Simulation summary

* Egyptian blue (CuCaSi$_{4}$O$_{10}$): DFT-r2SCAN conventional cell volume (Z = 4) 809.0 Å³
* Si$_{2}$CGe (space group Pmn2$_{1}$): GFN1-xTB (tight binding) (remark: doubtful: it relaxed to a cell whose proportions differ from the given one's by over 8%) conventional cell volume 130.2 Å³, number of atoms in the cell 8
* LaIrP (space group I41md): DFT-PBEsol conventional cell volume (12 atoms) 240.8 Å³
* PdNa$_{2}$C$_{2}$ (space group P-3m1): DFT-r2SCAN conventional cell volume 89.60 Å³, number of atoms in the cell 5, volume per atom 17.92 Å³
* cubic NbN: DFT (LDA) (remark: doubtful: the cell's symmetry or starting geometry may have kept it from a lower structure) conventional cell volume 83.50 Å³, number of formula units Z 4
* CuCsBr$_{2}$ (space group P4/nmm): PBEsol+D3(BJ) conventional cell volume (8 atoms) 227.9 Å³
* tetragonal VEuO$_{4}$ (space group I4$_{1}$/amd): DFT-PBE conventional cell volume 346.1 Å³, number of formula units Z 4, volume per atom 14.42 Å³
* TiGe$_{3}$O$_{8}$ (space group Immm): DFT-PBE conventional cell volume (24 atoms) 240.3 Å³
* AgVSi$_{2}$ (space group P4/mmm): rMS-RPBEl conventional cell volume 58.44 Å³, number of formula units Z 1
* zinc-blende GaN (space group F-43m): DFT-r2SCAN conventional cell volume (Z = 4) 91.00 Å³
* SbAs (space group R-3m): r2SCAN+rVV10 conventional cell volume (hexagonal axes) 625.9 Å³, number of atoms in the cell 24, volume per atom 26.08 Å³
* L12 Co$_{3}$Ti: MEAM (force field) conventional cell volume 46.85 Å³, number of atoms in the cell 4, volume per atom 11.71 Å³
* Cd3Ga3Bi3SeS2 (space group Cm): PET-OMat-S (machine-learned potential) conventional cell volume 735.9 Å³, number of atoms in the cell 24, volume per atom 30.66 Å³
* AlSr$_{2}$AsO$_{6}$ (space group Fm-3m): DFT-r2SCAN conventional cell volume (Z = 4) 429.6 Å³, volume per atom 10.74 Å³
* NiRh$_{2}$Ta (space group Amm2): DFT-PBEsol conventional cell volume 216.7 Å³, number of atoms in the cell 16
* MoReS4 (space group Pm): rev-vdW-DF2 conventional cell volume 105.7 Å³, number of formula units Z 1, volume per atom 17.62 Å³